Simulation summary

formula	space group	case	functional	remark	result
cubic indium(III) nitride	-	Au-on-In substitution (AuIn), 1 in 27	r2SCAN+rVV10	doubtful	ΔE_sub 4.67 eV
GaPtLa	P-6m2	-	r2SCAN meta-GGA	-	unscreened plasma energy of the conduction electrons 4.60 eV; lowest of the three principal unscreened plasma energies 4.32 eV; lowest bulk plasmon energy 12.23 eV; plasmonic quality factor −ε1/ε2 at 633 nm 0.69; solar absorptivity of the opaque material 40 %; fraction of daylight transmitted by a 10-nm-thick film 45 %
Bi2Rh3S2	R-3m	Al-on-Rh substitution (AlRh), 1 in 12	vdW-DF3-opt2	doubtful: it includes the strain energy of another functional's geometry	ΔE_sub 0.22 eV
Zn4IrSc	F-43m	-	r2SCAN meta-GGA	-	ΔE(VB1–VB2) 1.53 eV
spinel cadmium chromium selenide	Fd-3m	-	vdW-DF-cx	-	aggregate shear modulus 23.7 GPa; polycrystalline elastic modulus E 64.1 GPa; Poisson's ratio (polycrystalline average) 0.354; c11 93.0 GPa; c12 63.5 GPa; c13 63.5 GPa
Mn3Rb2S4	Ibam	-	PBEsol+DMFT	not the ground state	largest persistent d-electron local moment in the paramagnet 4.755 μB; max. instantaneous d moment 4.781 μB
RuZnSr2O6	P21/c	-	r2SCAN meta-GGA	-	average Sr Bader charge 1.64 e; average Zn Bader charge 1.42 e; average Ru Bader charge 2.22 e; average O Bader charge -1.15 e
Sn3Sc2O9	P63/mcm	-	r2SCAN meta-GGA	-	D_calc 4.98 g/cm^3; E_hull (compound itself excluded from the hull) 335 meV per atom; atomization energy per atom 5.34 eV atom⁻¹
SnSr2Te3	Immm	-	DFT (PBEsol)	doubtful	mean electronic dielectric constant ε∞ 11.15; long-wavelength index of refraction (isotropic average) 3.340
Cs2SO3	P-3m1	-	r2SCAN shifted to the HSE06 gap	-	direct absorption onset at α = 1 μm⁻¹ 5.66 eV; theoretical absorption onset energy minus bandgap 0.08 eV; direct absorption onset at α = 10 μm⁻¹ 5.78 eV; 589 nm absorption coefficient due to k-conserving transitions 0.00 per μm; ideal PCE at 0.5 μm absorber thickness (direct transitions only) 0.0 %
Bi4Te3S3	R3m	-	r2SCAN+rVV10 and r2SCAN	-	αe 0.559; electron polaron binding energy 12 meV; polaronic electron mass 0.28 m_e; ⟨ħω_LO⟩ 22 meV
Ni2PtPdGe2	P4mm	-	r2SCAN meta-GGA	-	volume 13.5 Å³ per atom
AlCa6Si2	Immm	-	r2SCAN meta-GGA	-	energy above the convex hull 65 meV per atom; atomization energy per atom 3.19 eV atom⁻¹; D_calc 2.03 g/cm^3
Al5Ni2CuCo2	Amm2	-	PET-OMat-S (machine-learned potential)	-	enthalpy of formation -0.55 eV atom⁻¹
Na2Zn(OH)4	P21/c	-	r2SCAN meta-GGA	-	elastic constant C11 63.6 GPa; elastic constant C12 19.3 GPa; elastic constant C13 19.0 GPa; elastic constant C22 52.5 GPa; elastic constant C23 29.7 GPa; elastic constant C33 61.0 GPa
film of aluminum(100) on GeAsSe(001)	-	-	r2SCAN+rVV10	-	minimum interfacial distance 2.45 Å; interfacial dipole -0.492 eV
Zn4MgTe5	I-4	temperature: 300	Boltzmann equation in the hybrid HSE06	-	HSE06 lattice thermal conductivity κ_lat at room temperature, averaged over x, y and z 13.95 W/(m·K); HSE06-BTE phonon thermal conductivity at room temperature, minimised over all directions 13.95 W/(m·K); ratio of κL along the most conductive direction to that along the least conductive at room temperature (Boltzmann transport, HSE06) 1.00; average phonon linewidth as a percentage of frequency at room temperature from a BTE calculation at the HSE06 level 1.00 %; wave-like tunneling fraction of κL at room temperature from the Boltzmann transport equation with HSE06 0.85 %
AlRh2Ca	P4/mmm	-	r2SCAN meta-GGA	-	unscreened plasma energy of the conduction electrons 5.29 eV; lowest of the three principal unscreened plasma energies 5.16 eV; lowest bulk plasmon energy 14.28 eV; plasmonic quality factor −ε1/ε2 at 633 nm 0.36; solar absorptivity of the opaque material 39 %; fraction of daylight transmitted by a 10-nm-thick film 31 %
CdAg2SiSe4	I-42m	self-localized electron	r2SCAN+rVV10	no self-trapped carrier was found	EST 0.00 eV
strontium selenite (SrSeO3)	Pnma	(010) face, terminated by O over SrSeO, from the bulk band edges	HSE06 hybrid DFT	-	surface EA 1.99 eV
molybdenum iron boride (Mo2FeB2)	P4/mbm	double counting: fixed, bands: r2scan, kelvin: 600	r2SCAN+DMFT at 600 K with a fixed double counting	-	smaller of the magnetic-ion shares of the valence and conduction band edge states in DMFT, taken as 0 when no gap exists or a wide band sets it 0.00 %
Cu2BaO2	I41/amd	at 6 GPa	r2SCAN meta-GGA	doubtful: the differences between the cells may be largely numerical noise or rounding	frequency of the lowest Γ-point optical mode (negative values denote imaginary frequencies) 46.22 cm⁻¹
Sn2Tl2CsCl7	Imm2	-	r2SCAN+rVV10	-	centre of gravity of the occupied Sn 5s states with respect to the top of the valence band -5.16 eV; Sn 5p orbital occupancy per atom 1.5; Cl 3p orbital occupancy per atom 5.5; centre of gravity of the occupied Cl 3p states with respect to the top of the valence band -2.95 eV
IrK2Rb2O4	C2/m	-	r2SCAN meta-GGA	-	elastic constant C11 53.5 GPa; elastic constant C12 21.8 GPa; elastic constant C13 20.1 GPa; elastic constant C22 88.0 GPa; elastic constant C23 11.9 GPa; elastic constant C33 55.7 GPa